Crystal & Space group & Functional & Result \\
\hline
LiBa3RhO6 & C2/c & r2SCAN & mean spins with what they induce (Rh) 2 μB \\
EuSnI₄ & P2/m, monoclinic & r2SCAN+U & mean spins with what they induce (Eu) 6.96 μB \\
langasite-type Sr₃Fe₃NbSi₂O₁₄ & - & r2SCAN+U & mean spins with what they induce (Fe) 5 μB \\
Ba₃ZnIrO₆ & C2/c, monoclinic & r2SCAN & mean spins with what they induce (Ir) 1 μB \\
LaCu₃Pd₄O₁₂ & Im3̄, cubic & r2SCAN & mean spins with what they induce (Cu) 1.06 μB \\
Bi₂MgMnO₆ & R3, rhombohedral & r2SCAN+U & mean spins with what they induce (Mn) 3 μB \\
europium selenide (EuSe) & Pm3̄m, cubic & r2SCAN+U & mean spins with what they induce (Eu) 6.99 μB \\
CaCrNpO6 & P-31c & r2SCAN+U & mean spins with what they induce (Cr) 3 μB \\
NiRh2 & Cmcm & r2SCAN & mean spins with what they induce (Ni) 0.89 μB \\
La2CuPdO6 & P21/c & r2SCAN+U & mean spins with what they induce (Cu) 1 μB \\
AgCrZrS₄ & Cm, monoclinic & r2SCAN & mean spins with what they induce (Cr) 3 μB \\
NbCrP & P6̄2m, hexagonal & r2SCAN & mean spins with what they induce (Cr) 1.67 μB \\